With r2SCAN+U, we obtain for rhombohedral FeCuF₆ in R-3 (at 600 K) a lattice thermal conductivity (a) of 4.0 W/(m K), a lattice thermal conductivity (b) of 4.0 W/(m K) and a lattice thermal conductivity (c) of 5.9 W/(m K).
With PBEsol0, we obtain for tetragonal Rb₂SBr₄ in I4/mmm (+1.5% shear strain between [100] and [001]) a calculated band gap of 3.80 eV.
Calculations on C16H8F6O2 in P21/c with r2SCAN + spin-orbit coupling yield a valence spin splitting of 0.00 meV, a valence spin splitting coefficient α of 0.00 eV Å, a conduction spin splitting of 0.00 meV and a conduction spin splitting coefficient α of 0.00 eV Å.
With r²SCAN, we obtain for the NiSi/Si(100) contact, with W segregated at the interface an interface energy of 1.41 J/m².
Calculations on orthorhombic HgAg₂SCl₂ in Cmc2₁ with r2SCAN+rVV10 yield an energy above hull of 31 meV/atom, a cohesive energy of 2.65 eV/atom, a density of 6.14 g/cm³ and a formation energy with spin-orbit coupling of -0.517 eV/atom.
Calculations on the 99Ru Mössbauer spectrum of tetragonal ZnRu₂Nb in P4/mmm with r²SCAN yield an isomer shift against Ru metal (Ru) of -0.26 mm/s, a quadrupole coupling (Ru) of -0.59 mm/s, a field gradient Vzz (Ru) of -7.65 ×10²¹ V/m² and a field gradient's asymmetry (Ru) of 0.11.
With r²SCAN, we obtain for the (112) surface plane of tetragonal FeRe₃ in I4/mmm a surface energy of 2.81 J/m².
With r2SCAN+rVV10, we obtain for monoclinic Sc₂CaSe₄ in P2/m an energy above hull of 13 meV/atom, a cohesive energy of 5.13 eV/atom and a density of 4.22 g/cm³.
With r²SCAN, we obtain for cubic VCo in Pm-3m a density of 7.568 g/cm³, a mean distance to the nearest neighbour of 2.502 Å, a lattice constant a of 2.889 Å and a mean distance from the V site to its 8 nearest neighbours of 2.502 Å.
With r²SCAN, we obtain for monoclinic LaCa₂SbO₆ in Pc an elastic constant (C46) of -5.4 GPa.
With r²SCAN, we obtain for monoclinic GaAuS₂ in Cc an elastic constant (C46) of 5.0 GPa.
With r²SCAN, we obtain for the (10-11) surface plane of rhombohedral K₂SnN₆H₁₂ in R-3 (H termination above NH₂) a tensile surface stress averaged over directions of 0.1 N/m.
Calculations on monoclinic Ge₇Se in C2/m with HSE06 yield a volume of 23.6 Å³ per atom.
With OFR2, we obtain for rhombohedral Al₄GaSb₂As₃ in R3m (remark: doubtful: the gap is so narrow that the bands may be crossed or inverted) a calculated band gap of 0.13 eV.
With HSE06, we obtain for hexagonal Ga₃PdAgRhY₃ in P-6 (+1.5% uniaxial strain along [11-20]) a calculated band gap of 0.00 eV.
With r²SCAN, we obtain for LiC2HO2 in P-1 (+3% uniaxial strain along [100], other dimensions held) a mean distance to the nearest neighbour of 1.317 Å, a shortest distance from Li to its first shell of neighbours of 1.942 Å and a longest distance from Li to its first shell of neighbours of 2.018 Å.